Computed values

At the DFT-PBEsol level, K2SrZn2Se2S2 in Cm, monoclinic shows a volume of the conventional unit cell of 469.6 Å³ and a number of atoms in the cell of 18.